Simulation summary

Compound, Symmetry, System, Functional, Electron effective mass [m₀]
Rb3Pa2UN6, C2/m, -, r2SCAN, 1.60
Ba₂CoTaO₆, "I4/mmm, No. 139", -, r2SCAN+U, 3.90
Mg2SiGeO6, C2/m, -, PBEsol, 0.35
C₆H₁₁AuCl₂S₃, "P2₁2₁2₁, No. 19", +2% uniaxial strain along [001], BEEF-vdW, 2.93
ScAm₂TaO₆, "P2₁/c, No. 14", -, r2SCAN, 0.87
LaAcO₂Se, "I4mm, No. 107", -, r2SCAN, 0.72
Na₃Sr₂UTe₆, "C2/m, No. 12", -, r2SCAN+rVV10, 4.10
SrMn₃O₆, "Cc, No. 9", -, r2SCAN+U, 3.20
PoBiBr, "P3m1, No. 156", +2% uniaxial strain along [11-20], r2SCAN+D3(BJ), 0.14
K₂HgSnO₄, "C2, No. 5", -, r2SCAN, 0.50
InGa5Te3Se3, Cm, -, r2SCAN+D3(BJ), 0.27
TlPbI3, Cmcm, -, r2SCAN, 0.37
Ga₂TiO₅, "P2₁, No. 4", -, r2SCAN, 2.80
K2Ca(CO3)2, R-3m, -, r2SCAN, 0.87
RbNa₃Pa₄S₁₂, "Im-3, No. 204", -, r2SCAN+rVV10, 6.40
KEr₂CuSe₄, "Cmcm, No. 63", -, r2SCAN, 0.60